Simulation summary

Within BEEF-vdW, the (100) surface plane of PdZn$_{8}$ (I4/mmm, no. 139) (8.1 Å thick) (remark: doubtful: it includes the strain energy of another functional's geometry) is found to have a surface energy of 0.77 J/m2.
A Pt-on-Na antisite in Na$_{2}$PtH$_{6}$ (Fm$\bar{3}$m, no. 225) (at the chemical potentials of the host's decomposition phases) was studied in r²SCAN with HSE06 band edges, where its formation energy with Fermi level at valence band top (charge +4) equals 0.53 eV, its formation energy with Fermi level at valence band top (charge +2) equals 0.75 eV, its formation energy with Fermi level at valence band top (charge +1) equals 1.35 eV, its formation energy with Fermi level at valence band top (charge 0) equals 3.65 eV, its formation energy with Fermi level at valence band top (charge -1) equals 6.75 eV and its formation energy with Fermi level at valence band top (charge -2) equals 11.13 eV.
Within DFT-r2SCAN, La2IrSn2 (C2/m) is found to have a colour CIELAB (L*) of 75, a colour CIELAB (a*) of 0.00, a colour CIELAB (b*) of 2 and a colour CIELAB (C*) of 2.
TaNi8 (I4/mmm) was studied in r²SCAN with spin–orbit coupling, where its spin magnetisation equals 0.30 T.
W$_{3}$Ni$_{2}$N (P4$_{1}$32, no. 213) was studied in DFT-r2SCAN, where its absorption of a small sphere in water (400 to 700 nm) equals 9.7 μm²/μm³ and its absorption of a small sphere in water (700 to 1350 nm) equals 3.3 μm²/μm³.
Mg$_{3}$CuAu$_{12}$ (P4/mmm, no. 123) was studied in DFT-r2SCAN, where its mean Bader charge (Mg) equals 1.65 e, its mean Bader charge (Cu) equals 0.40 e and its mean Bader charge (Au) equals -0.45 e.
Pd$_{3}$AuSn$_{2}$ (P$\bar{3}$m1, no. 164) was studied in DFT-r2SCAN, where its unscreened plasma energy of free electrons equals 6.24 eV, its least unscreened plasma energy over polarisations equals 5.24 eV, its plasmonic quality −ε1/ε2 at 633 nm equals 0.61, its sunlight absorbed by an opaque piece equals 35 %, its daylight through a 10 nm film equals 34 % and its width of hyperbolic range equals 0.00 eV.
LaSe(100) (Fm$\bar{3}$m) on top of IrO$_{2}$(110) (P4$_{2}$/mnm) was studied in r²SCAN+rVV10, where its work of separation equals 3.52 J/m², its shortest distance across equals 2.41 Å and its contact potential equals -3.83 eV.
Within DFT-r2SCAN, Mn$_{3}$Co (I4/mmm, no. 139) is found to have a reflectance (450 nm) of 59 %, a reflectance (550 nm) of 55 %, a reflectance (633 nm) of 52 % and a reflectance (650 nm) of 51 %.
Y$_{6}$RhS$_{5}$ (C2/m, no. 12) was studied in DFT-r2SCAN, where its field gradient Vzz (Rh) equals 2.32 ×10²¹ V/m² and its field gradient's asymmetry (Rh) equals 0.41.
The (010) surface plane of Sc$_{4}$AlB$_{6}$ (Cmmm, no. 65) was studied in DFT-r2SCAN, where its surface energy equals 1.58 J/m2.
Within AMSET (on r²SCAN's bands), wurtzite-stannite Cu$_{2}$CdSiS$_{4}$ (light: 520, lifetime: 1, gap: G0W0, bands: semilocal) is found to have a mobility of electrons in the cell of 213.1 cm²/(V s) and a mobility of holes in the cell of 21.3 cm²/(V s).
Cs$_{2}$TiTe$_{2}$Se (P$\bar{1}$, no. 2) was studied in r²SCAN+rVV10, where its energy above hull equals 32 meV/atom, its cohesive energy equals 3.62 eV/atom, its density equals 4.15 g/cm³ and its formation energy with spin-orbit coupling equals -1.254 eV/atom.
Within DFT-HSE06, UH4C8O6 (P-1) is found to have a calculated band gap of 3.26 eV.
Within PET-OMAD-S (machine-learned potential), Mg$_{3}$Hg$_{2}$O$_{5}$ (Immm, no. 71) is found to have a lowest optical phonon at the zone centre (negative if imaginary) of 37.30 cm⁻¹.
Within r²SCAN+rVV10 with HSE06 band edges, a Dy-on-Hg substitution in Mg$_{2}$HgTe$_{3}$ (Cc, no. 9) (remark: 4f levels left out) is found to have a transition level above valence band (+1/-1) of 1.64 eV and a transition level below conduction band (+1/-1) of 0.44 eV.
Within DFT-r2SCAN, TaNb5 (Cmmm) is found to have a mean Bader basin volume (Ta) of 19.4 Å³ and a mean Bader basin volume (Nb) of 17.7 Å³.
Within DFT-r2SCAN, RbSb$_{2}$O$_{4}$(PO$_{4}$) (C2/c, no. 15) is found to have a hole mass (along b) of 5.8 m_e and a hole mass (along c) of 5.9 m_e.
GeSb2Te4 (R3m) was studied in r²SCAN+rVV10 and r²SCAN, where its elastic constant (C11) equals 73.4 GPa, its elastic constant (C12) equals 23.4 GPa, its elastic constant (C13) equals 17.2 GPa, its elastic constant (C33) equals 41.7 GPa, its elastic constant (C44) equals 13.5 GPa and its elastic constant (C14) equals -3.3 GPa.
chalcopyrite MgGeSb$_{2}$ was studied in r²SCAN with spin–orbit coupling (remark: The undoped crystal's own electrons and holes change the coefficient by 10 μV/K or more up to 10¹⁸ per cm³ at 600 K and up to 10¹⁹ at 900 K, and the second set's often at heavier doping and lower temperature too. Those values hang on the gap, and on giving electrons and holes the same relaxation time. r2SCAN usually makes a gap too narrow. HSE06 gives these bands a gap of 0.87 eV), where its undoped Seebeck coefficient with scattering by density of states (300 K) equals 592 μV/K, its undoped Seebeck coefficient with scattering by density of states (600 K) equals 317 μV/K and its undoped Seebeck coefficient with scattering by density of states (900 K) equals 221 μV/K.
Within DFT-HSE06, Cd$_{3}$ZnTe$_{4}$ (P$\bar{4}$3m, no. 215) is found to have a calculated band gap of 1.71 eV.
RbAgIn2Se4 (C2/c) (temperature: 300) was studied in Boltzmann equation in PET-MAD, on a structure that the potential relaxed and DFT didn't, where its share of the lattice thermal conductivity that is tunnelling between modes at 300 K by the Boltzmann equation in a learned potential equals 32.72 %, its share of the heat-carrying phonons' scattering that is by four-phonon collisions at 300 K by the Boltzmann equation in a learned potential equals 14.7 %, its free path beyond which half of the heat is carried at 300 K by the Boltzmann equation in a learned potential equals 28.1 nm, its lattice thermal conductivity along a at 300 K by the Boltzmann equation in a learned potential equals 0.62 W/(m K), its lattice thermal conductivity along b at 300 K by the Boltzmann equation in a learned potential equals 0.53 W/(m K) and its lattice thermal conductivity along c at 300 K by the Boltzmann equation in a learned potential equals 0.36 W/(m K).
Within PET-MAD-S 1.6 (machine-learned potential), Ca$_{6}$Mg$_{2}$CN (P4/mmm, no. 123) (1/1 superlattice) is found to have a volume of 26.2 Å³/atom.
Within r²SCAN+rVV10, cubic RbBH4 (F-43m) is found to have an isotropic shear modulus of 9.49 GPa, an isotropic Young's modulus of 23.8 GPa, an isotropic Poisson's ratio of 0.253, an elastic constant C11 of 40.5 GPa, an elastic constant C12 of 3.8 GPa and an elastic constant C13 of 3.8 GPa.
Within DFT-r2SCAN, GaAlN$_{2}$ (R$\bar{3}$m, no. 166) (P = 3 GPa) is found to have a lowest optical phonon at the zone centre (negative if imaginary) of 135.5 cm⁻¹, a mean lattice thermal conductivity at 300 K of 15.74 W/(m K), a lattice thermal conductivity across the c axis at 300 K of 17.95 W/(m K), a lattice thermal conductivity along the c axis at 300 K of 11.35 W/(m K) and a mean lattice thermal conductivity at 300 K with a single isotope of each element of 15.86 W/(m K).
monolayer SnS stacked on monolayer ZrNBr was studied in r²SCAN+rVV10 with HSE06 band edges (remark: this method failed a lab check: barrier for holes), where its hole barrier from the lower sheet into the upper equals -1.939 eV.
delta′-LiAl$_{3}$ (Pm$\bar{3}$m, no. 221) was studied in DFT-r2SCAN, where its nearest neighbours (Li–Al) equals 2.83 Å.
Within r²SCAN with spin–orbit coupling, Nb6MoCo (I4/mmm) is found to have a spin magnetisation of 0.06 T.
The (010) surface plane of V (vanadium) (Pmma, no. 51) (V termination above V) was studied in DFT-r2SCAN, where its work function equals 5.03 eV. In the lab, V (bcc, Im-3m) shows a work function of 4.3 eV (photoelectric emission).
The (110) surface of Ti6Ni16Ge7 (Fm-3m) (no spin) was studied in DFT-r2SCAN, where its surface energy equals 1.95 J/m2.
NbVC$_{2}$ (Pmmn, no. 59) (2/2 superlattice) was studied in rMS-RPBEl, where its formation energy equals -0.49 eV/atom.
Within rSCAN, PSO (I4/mmm, no. 139) (remark: doubtful: it includes the strain energy of another functional's geometry) is found to have a formation energy of -0.12 eV/atom.